Simulation summary

Within DFT-r2SCAN, WGa (P4/nmm) is found to have a volume per atom of 15 Å³ per atom.
Al<sub>4</sub>SnO<sub>7</sub> (Pmn2<sub>1</sub>) (at 300 K) was studied in DFT-r2SCAN, where its a-axis phonon thermal conductivity κ<sub>ph</sub> equals 6.8 W/m·K, its LTC along the b-axis equals 8.6 W/m·K and its lattice thermal conductivity along the c axis equals 8.6 W/m·K.
Within r2SCAN+U, Y<sub>2</sub>MgCoO<sub>6</sub> (P2<sub>1</sub>/c) is found to have a bulk modulus of 180 GPa.
Within DFT-r2SCAN, Rh<sub>2</sub>IrSe<sub>6</sub> (C2/m) is found to have a rigidity modulus of 57.3 GPa, an elastic modulus of 146 GPa, a negative ratio of transverse to axial strain of 0.28, a density ρ of 8.33 g/cm³, a bulk modulus B of 104 GPa and a universal anisotropic index of 0.44.
Ag<sub>2</sub>GeF<sub>6</sub> (P2<sub>1</sub>/c) was studied in DFT-r2SCAN, where its specific isochoric heat capacity c<sub>v</sub> at T = 298 K equals 0.471 J g⁻¹ K⁻¹.
Interstitial H in Ca6SnO8 (Fm-3m) was studied in DD-RSH-CAM, where its ε(-/+) − E<sub>v</sub> equals 5.27 eV and its E<sub>c</sub> − ε(-/+) equals 1.26 eV.
GdMn<sub>2</sub>O<sub>5</sub> (Pbam) was studied in r2SCAN+U shifted to the HSE06 gap, where its static refractive index n(0) equals 2.28, its electronic part of the relative permittivity (ε<sub>el</sub>) equals 5.18, its refractive index at a wavelength of 589 nm equals 2.38, its Δn(λ → ∞) equals 0.165, its Δn(589 nm) equals 0.180 and its constringence equals 17.
Within MACE-MPA-0 (machine-learned potential), Ru<sub>5</sub>Co<sub>2</sub>Ni (R-3m) is found to have a volume per atom of 13 Å³ per atom.
Hf<sub>3</sub>TiC<sub>2</sub>Se<sub>2</sub> (P3m1) was studied in DFT-r2SCAN, where its E<sub>f</sub> equals -1.3 eV/atom.
In the lab, unstrained Zr3Au (Pm-3n) shows a band gap of 0 eV (a metal, no gap). Within DFT (LDA), Zr<sub>3</sub>Au (P4/mmm) (on the lattice of Nb3Au) is found to have a calculated energy band gap of 0.0 eV.
W<sub>3</sub>Mo<sub>3</sub>Al<sub>2</sub> (R32) was studied in DFT-r2SCAN, where its density ρ equals 12.16 g/cm³, its decomposition energy ΔE<sub>d</sub> (compound minus competing phases) equals 14 meV/atom, its E<sub>coh</sub> per atom equals 6.17 eV/atom and its DOS at E<sub>F</sub> equals 0.44 per eV per atom.
CsLiNpO<sub>3</sub> (Cmcm) was studied in DFT-r2SCAN, where its magnitude of the Np spin magnetic moment with spin-orbit coupling equals 2.49 μB and its net spin magnetisation including spin-orbit coupling equals 2.87 μB per formula unit.
Within DFT (LDA), rock-salt TaC (Fm-3m) (+3% uniaxial strain along [111]) is found to have an electronic DOS in a window of about ±0.2 eV centered on the Fermi energy of 0.311 states/eV per atom, an average Fermi velocity of 9.441 10⁵ m/s and a σ (uniaxial, tension positive) of 13.62 GPa.
Within r2SCAN+rVV10, C<sub>20</sub>H<sub>14</sub>F<sub>2</sub>O<sub>3</sub> (P-1) is found to have a number of electrons in occupied 2p states per C atom of 2.7, a carbon 2p band centre (filled states only, valence band top at zero) of -5.05 eV, a number of electrons in occupied 1s states per H atom of 0.7, a hydrogen 1s band centre (filled states only, valence band top at zero) of -5.79 eV, a number of electrons in occupied 2p states per O atom of 4.4 and an oxygen 2p band centre (filled states only, valence band top at zero) of -4.46 eV.
In experiments on MgSiO3 (enstatite, orthorhombic pyroxene), the shear modulus is 75.7 GPa (298 K, isotropic average). In experiments on MgSiO3 (phase not stated), the Young's modulus is 90 GPa (ceramic). Within DFT-r2SCAN, clinoenstatite (MgSiO3) (P21/c) is found to have a rigidity modulus of 79 GPa and an elastic modulus of 192 GPa.
Within r2SCAN+rVV10, Fr<sub>2</sub>KAmCl<sub>6</sub> (Fm-3m) is found to have a calculated minimum vertical gap between the valence and conduction bands of 0.73 eV and a bandgap calculated with spin–orbit coupling (SOC) of 0.48 eV.